Computed values

* Zn₂Pd₃Ba (P6/mmm): r2SCAN Drude plasma energy 4.9 eV, square root of the mean-square Fermi velocity 0.78 ×10⁶ m/s, logarithmic moment ω_ln of the Eliashberg function 11 meV, root-mean-square phonon energy ħω_2 weighted by electron–phonon coupling 14 meV, Eliashberg function moment 2∫ω α²F(ω) dω 41 meV², energy below which phonons contribute 50% of the EPC constant λ 12 meV
* Ti₅CN₄ (R3̄m): r2SCAN Drude plasma energy 6.5 eV, square root of the mean-square Fermi velocity 0.64 ×10⁶ m/s, logarithmic moment ω_ln of the Eliashberg function 36 meV, root-mean-square phonon energy ħω_2 weighted by electron–phonon coupling 44 meV, Eliashberg function moment 2∫ω α²F(ω) dω 1300 meV², energy below which phonons contribute 50% of the EPC constant λ 32 meV
* NiAs-type NiPo: r2SCAN plasma frequency along the a axis 6.1 eV, ħω_p,c 6.7 eV
* Ag₄Sc (I4/m): r2SCAN Drude plasma energy 4.4 eV, square root of the mean-square Fermi velocity 0.59 ×10⁶ m/s, spin-summed density of states at the Fermi energy 0.38 per eV per atom, electron–phonon coupling constant λ 0.16, transport EPC parameter 0.17, phonon energy ħω where cumulative λ_tr(ω) reaches λ_tr/2 13 meV
* Sn₂Rh₂Ba (I4/mmm): PBEsol + spin-orbit coupling Drude plasma energy 3.4 eV, square root of the mean-square Fermi velocity 0.52 ×10⁶ m/s, spin-summed density of states at the Fermi energy 0.38 per eV per atom, electron–phonon coupling constant λ 0.29, transport EPC parameter 0.28, phonon energy ħω where cumulative λ_tr(ω) reaches λ_tr/2 8.2 meV
* In₃Pd₂ (P3̄m1): r2SCAN Drude plasma energy 5.8 eV, square root of the mean-square Fermi velocity 0.98 ×10⁶ m/s, spin-summed density of states at the Fermi energy 0.27 per eV per atom, electron–phonon coupling constant λ 0.25, transport EPC parameter 0.25, phonon energy ħω where cumulative λ_tr(ω) reaches λ_tr/2 12 meV
* Zr2CSb (P63/mmc): r2SCAN Drude plasma energy 4.8 eV, square root of the mean-square Fermi velocity 0.57 ×10⁶ m/s, logarithmic moment ω_ln of the Eliashberg function 17 meV, root-mean-square phonon energy ħω_2 weighted by electron–phonon coupling 28 meV, Eliashberg function moment 2∫ω α²F(ω) dω 440 meV², energy below which phonons contribute 50% of the EPC constant λ 17 meV
* RuN₂ (Pnnm): r2SCAN Drude plasma energy 4.0 eV, square root of the mean-square Fermi velocity 0.41 ×10⁶ m/s, spin-summed density of states at the Fermi energy 0.33 per eV per atom, electron–phonon coupling constant λ 0.60, transport EPC parameter 0.62, phonon energy ħω where cumulative λ_tr(ω) reaches λ_tr/2 31 meV